First-principles data

PBEsol predicts that SnHfSr₂O₆ [I4/m] has a cell volume V of 266.9 Å³, a number of formula units Z of 2 and a volume per atom of 13.35 Å³.
PBEsol predicts that Al₂Be₃Co [P6₃/mmc] has a cell volume V of 123.5 Å³, a number of atoms in the cell of 12 and a volume per atom of 10.29 Å³.
PBEsol gives Al₅Co₄Mo [P4/mmm] a cell volume V (Z = 1) of 119.7 Å³.
r2SCAN+rVV10 predicts that SrRb₂F₄ [Pbam] has a cell volume V of 287.8 Å³, a number of atoms in the cell of 14 and a volume per atom of 20.56 Å³.
optB86b-vdW gives WSeS [P3̄m1] a cell volume V (6 atoms) of 115.9 Å³ and a volume per atom of 19.31 Å³.
PBE gives rock-salt NbC [Fm3̄m] a cell volume V of 89.79 Å³, a number of formula units Z of 4 and a volume per atom of 11.22 Å³.
SevenNet-l3i5 (machine-learned potential) predicts that YTaO4 [I-4m2] has a cell volume V (Z = 2) of 181.0 Å³ and a volume per atom of 15.09 Å³.
MACE-MPA-0 (machine-learned potential) predicts that Mg₅Ti₂ [R3̄m] has a cell volume V (hexagonal axes, Z = 3) of 439.6 Å³.
r2SCAN+D3 gives I [I4/mmm] a cell volume V of 77.44 Å³ and a number of atoms in the cell of 2.
HSE06 predicts that Sc₂MgSe₂S₂ [C2] has a cell volume V of 392.5 Å³ and a number of formula units Z of 2.
PET-MAD-S 1.6 (machine-learned potential) predicts that ZnPt₆La₂ [P3̄m1] has a cell volume V of 172.5 Å³ and a number of formula units Z of 1.
r2SCAN+rVV10 gives Cr₂Se₂S [Pbcn] a cell volume V of 366.0 Å³ and a number of formula units Z of 4.
PBEsol gives AlInZnSe₄ [I4̄] a cell volume V (14 atoms) of 352.8 Å³ and a volume per atom of 25.20 Å³.
PBEsol predicts that WTeMo2O12 [Imm2] has a cell volume V (32 atoms) of 448.4 Å³.
WC gives Pt₂MnZr [P4/mmm] a cell volume V (4 atoms) of 62.36 Å³ and a volume per atom of 15.59 Å³.
MACE-MPA-0+D3(BJ) (machine-learned potential) gives WIn₆O₁₂ [R3̄] a cell volume V (hexagonal axes) of 721.3 Å³, a number of formula units Z of 3 and a volume per atom of 12.65 Å³.
PBEsol gives α-Mg a cell volume V (2 atoms) of 44.96 Å³ and a volume per atom of 22.48 Å³.
HSE06 gives InAl₂Ag₃Zr₆ [Cmmm] a cell volume V (24 atoms) of 477.4 Å³.
r²SCAN predicts that CsAu2As [P4/nmm] has a cell volume V of 245.6 Å³ and a number of formula units Z of 2.
r²SCAN predicts that RuAg₄O₅ [P1̄] has a cell volume V of 270.4 Å³ and a number of formula units Z of 2.
r²SCAN predicts that MoCoGe [Pnma] has a cell volume V of 159.4 Å³, a number of atoms in the cell of 12 and a volume per atom of 13.28 Å³.
r2SCAN-L predicts that TiRu2Pt2Al3 [P4mm] has a cell volume V (8 atoms) of 114.0 Å³.
r²SCAN gives cubic K3Sb [Fm-3m] a cell volume V of 605.3 Å³, a number of formula units Z of 4 and a volume per atom of 37.83 Å³.
r²SCAN predicts that Rb4Np3PuO12 [Fmmm] has a cell volume V (80 atoms) of 1293 Å³.
PBEsol predicts that FeBiO₃ [R3m] has a cell volume V (hexagonal axes, Z = 3) of 176.6 Å³.
HISS+SOC predicts that Zn₄PdSr [F4̄3m] has a cell volume V of 418.3 Å³, a number of formula units Z of 4 and a volume per atom of 17.43 Å³.
r²SCAN gives AgCuPdO2 [C2/m] a cell volume V of 512.0 Å³ and a number of formula units Z of 8.
r²SCAN gives Y8GeP3S4 [R-3m] a cell volume V (hexagonal axes, 48 atoms) of 1078 Å³.
LDA gives Ga₄Se₃S [Cm] a cell volume V of 364.6 Å³ and a number of formula units Z of 2.
r2SCAN+rVV10 gives TlSe-type GaInSe₂ a cell volume V (16 atoms) of 404.6 Å³.
SevenNet-0 (machine-learned potential) gives Cs2LiInCl6 [R-3m] a cell volume V (hexagonal axes, 60 atoms) of 1781 Å³.
PET-OMAD-S (machine-learned potential) predicts that ScNbP [Pnma] has a cell volume V of 199.0 Å³ and a number of formula units Z of 4.